Simulation summary

Task: estimate the DFT (r2SCAN) result for rhombohedral sodium tin arsenide (NaSn2As2) (space group R-3m).
Answer: width of the transparency window above the lowest plasmon 0.16 eV, width of the spectral range with hyperbolic behavior 0.07 eV, C* 2, lightness in CIE L*a*b* colour space 70, CIE a* -2 and b* 1

Q: What does PBE+D3(BJ) give for β-gallium(II) selenide (space group P63/mmc)?
A: The harmonic average of the effective mass of holes over crystal directions is 0.215 mₑ.
Experimentally, GaSe (P63/mmc) has a hole mass of 0.8 m_e (hexagonal, in the basal plane).

Q: What does DFT-PBE give for monoclinic V(SO4)(OH) (space group C2/c)?
A: The ρ is 3.01 g cm⁻³, the energy relative to the most stable decomposition products is 53 meV per atom, the atomization energy per atom is 4.84 eV/atom and the electronic density of states at the Fermi level N(EF) is 0.29 per eV per atom.

Task: estimate the r²SCAN+rVV10 result for SrPbHf2O6 (space group R3).
Answer: average volume per atom 14 Å³/atom

Q: What does DFT (r2SCAN) give for gamma-TiCu?
A: The theoretical VBM–CBM gap is 0.0 eV.

Task: estimate the hybrid DFT (HSE06) result for tetragonal sodium silver tungsten oxide (NaAgWO4) (space group P4122).
Answer: heat of formation -1.7 eV/atom

Task: estimate the DFT (r2SCAN) result for the (10-12) face of hexagonal samarium palladium phosphide (SmPdP) (space group P63/mmc).
Answer: WF 3.3 eV

Task: estimate the DFT (r2SCAN) result for tetragonal Mg2VPt3 intermetallic (space group P4/mmm).
Answer: net spin moment 0.0 μB/atom

Task: estimate the DFT-PBEsol result for Mg3BiAs (space group C2/m).
Answer: ρ 4.859 g cm⁻³, mean nearest-neighbor separation 2.739 Å, lattice constant a 15.90 Å, lattice constant b 4.501 Å, lattice parameter c 7.693 Å and angle β between the conventional lattice vectors a and c 117.6 degrees

Q: What does DFT (r2SCAN) give for Sr8Fe3N8 (space group C2/m)?
A: The ρ is 4.56 g cm⁻³, the energy relative to the most stable decomposition products is 13 meV per atom, the atomization energy per atom is 4.29 eV/atom and the electronic density of states at the Fermi level N(EF) is 0.25 per eV per atom.

Q: What does r²SCAN+rVV10, for the best-conducting or the mean polarisation give for Ba2PdP3 (space group P21/c)?
A: The energy of the lowest-lying plasmon mode for the most conducting or the mean polarization is 0.95 eV.

Q: What does hybrid DFT (HSE06) give for monoclinic Sr2AlH4I3 (space group P21)?
A: The theoretical VBM–CBM gap is 4.7 eV.